Within PET-OMAD-S (machine-learned potential), AlMoNb₂ (#131) is found to have a cell volume of 129.8 Å³, a number of formula units Z of 2 and a volume per atom of 16.23 Å³.
Within MACE-MPA-0 (machine-learned potential), LaO₃Y (#11) is found to have a cell volume (Z = 2) of 152.3 Å³.
CHfNZr (#160) was studied in DFT (LDA), where its cell volume (hexagonal axes, 12 atoms) equals 142.2 Å³.
FOY (#62) was studied in DFT-r2SCAN, where its cell volume (12 atoms) equals 147.6 Å³.
YRu2Ge2B (P4/mmm) was studied in DFT-r2SCAN, where its cell volume (6 atoms) equals 93.12 Å³ and its volume per atom equals 15.52 Å³.
Within DFT-r2SCAN, O₂SeTh₂ (#164) is found to have a cell volume (5 atoms) of 99.05 Å³.
FeO₂Rb (#9) was studied in r²SCAN+U, where its cell volume (Z = 8) equals 542.7 Å³ and its volume per atom equals 16.96 Å³.
Within MACE-MPA-0 (machine-learned potential), HgNaSe (#12) (remark: doubtful: it relaxed to a cell whose proportions differ from the given one's by over 8%) is found to have a cell volume (12 atoms) of 389.3 Å³.
AsPPbZn (#160) was studied in rSCAN, where its cell volume (hexagonal axes, 12 atoms) equals 303.1 Å³.
Cu₂Mg₃Rh (#123) was studied in DFT-PBEsol, where its cell volume (6 atoms) equals 89.72 Å³ and its volume per atom equals 14.95 Å³.
Within r²SCAN+rVV10, Ba₂NpS₆Tl₃ (#12) is found to have a cell volume (Z = 2) of 710.9 Å³.
AgPt (P-3m1) was studied in DFT-PBEsol, where its cell volume equals 62.60 Å³ and its number of atoms in the cell equals 4.
Within MACE-MPA-0 (machine-learned potential), WCr3O8 (Pm) is found to have a cell volume (12 atoms) of 137.7 Å³.
Within MACE-MPA-0 (machine-learned potential), Ti8Ru3Cu5 (P4mm) is found to have a cell volume of 233.2 Å³ and a number of atoms in the cell of 16.
Within r²SCAN+rVV10, Ag₃ScTe₅Zr (#6) is found to have a cell volume of 531.2 Å³ and a number of atoms in the cell of 20.
S₆SnZn₄ (#9) was studied in DFT-PBE, where its cell volume equals 993.2 Å³ and its number of atoms in the cell equals 44.